InLa₄SbS₉ in No. 92
functional: HSEsol
unit cell volume: 2927 Å³
number of atoms in the cell: 120
volume per atom: 24.39 Å³

Ni2PbO4 in Fd-3m
functional: PBEsol
remark: doubtful
unit cell volume (Z = 8): 650.6 Å³

SnCaSrGeSe₄ in No. 2
functional: PBEsol
remark: doubtful: it relaxed to a cell whose proportions differ from the given one's by over 8%
unit cell volume: 634.6 Å³
number of formula units Z: 3
volume per atom: 26.44 Å³

Zr7NbMo in R3
functional: r2SCAN
unit cell volume (hexagonal axes, 27 atoms): 587.5 Å³

Ca₃SbBr₃ in No. 221
functional: MACE-MPA-0 (machine-learned potential)
unit cell volume: 230.7 Å³
number of formula units Z: 1

In₂Zn₂Mg₂Sr in No. 166
functional: PET-MAD-S 1.6 (machine-learned potential)
unit cell volume (hexagonal axes, 21 atoms): 504.2 Å³

TaSe5 in Cmcm
functional: r2SCAN+rVV10
unit cell volume: 595.9 Å³
number of atoms in the cell: 24

hexagonal diamond tin
functional: PBE
unit cell volume: 148.8 Å³
number of atoms in the cell: 4
volume per atom: 37.21 Å³